Calculated properties

Na8As2S in C2/m, #12
functional: DFT-HSE06
theoretical E_gap: 0.82 eV

FrAsSe3 in P21, #4, (100) face, 19.8 Å film
functional: DFT-HSE06
theoretical E_gap: 1.48 eV

Li3Sc2US6 in C2/m, #12
functional: DFT-HSE06
theoretical E_gap: 0.61 eV

Cs2Ag3GaTe4 in Ibam, #72
functional: r2SCAN+rVV10
theoretical E_gap: 1.44 eV

ZnGa3As4 in I-42m, #121
functional: DFT-r2SCAN
theoretical E_gap: 0.00 eV

SnV2(P2O7)2 in P1, #1
functional: DFT-HSE06
theoretical E_gap: 3.16 eV

FrCuPaS3 in Cmcm, #63
functional: DFT-HSE06
theoretical E_gap: 2.25 eV

CdZn2STeSe in C2, #5
functional: PBEsol+D3
theoretical E_gap: 0.75 eV

CuH2C10O4F12 in P-1
functional: DFT-HSE06
theoretical E_gap: 3.78 eV

SiO2 in P6/mmm
functional: DFT-HSE06
theoretical E_gap: 7.13 eV
experiment: SiO2 (phase not stated): band gap = 9.0 eV (300 K)

Ag2CdGeTe4 in I-4, #82
functional: DFT-HSE06
theoretical E_gap: 0.82 eV

TaRh2Al in P4/mmm, #123
functional: DFT-HSE06
theoretical E_gap: 0.00 eV

pyroxmangite (MnSiO3) in P-1
functional: DFT-HSE06
theoretical E_gap: 4.22 eV

barium tetrachloroaluminate in P2/c, #13
functional: DFT-HSE06
theoretical E_gap: 6.94 eV

PbSnS2 in R-3m, #166
functional: DFT-r2SCAN
remark: doubtful: the gap is so narrow that the bands may be crossed or inverted
theoretical E_gap: 0.08 eV
experiment: PbSnS2 (Pnma): optical gap = 1.05 eV

Pd3Ta2S8 in P-3m1, #164
functional: HSE06+D3(BJ)
theoretical E_gap: 2.00 eV